AlLa3 (space group I4/mmm, No. 139) | PET-OMAD-S (machine-learned potential) | conventional cell volume (8 atoms): 230.2 Å³ | volume per atom: 28.78 Å³
ZrHfSe4 (space group Cmmm, No. 65) | PET-OMat-S (machine-learned potential) | unit cell volume: 320.4 Å³ | number of formula units Z: 2
rutile ZnF2 (space group P42/mnm) | PBEsol+D3 | unit cell volume: 68.86 Å³ | number of formula units Z: 2 | volume per atom: 11.48 Å³
Be2SiC2 (space group P42/nmc) | GGA-PBE | volume of the conventional unit cell: 82.80 Å³ | number of atoms in the cell: 10 | volume per atom: 8.280 Å³
Tl2K2CsH5 (space group C2/m, No. 12) | SevenNet-l3i5 (machine-learned potential) (remark: doubtful: it relaxed to a cell whose proportions differ from the given one's by over 8%) | unit cell volume (Z = 2): 462.4 Å³ | volume per atom: 23.12 Å³
perovskite VSrO3 | r²SCAN+U | volume of the unit cell: 56.80 Å³ | number of atoms in the cell: 5
KIrS2 (space group P-3m1) | GGA-PBEsol | unit-cell volume (Z = 1): 79.92 Å³ | volume per atom: 19.98 Å³
WTaS4 (space group Amm2, No. 38) | r²SCAN+rVV10 | unit-cell volume: 227.3 Å³ | number of formula units Z: 2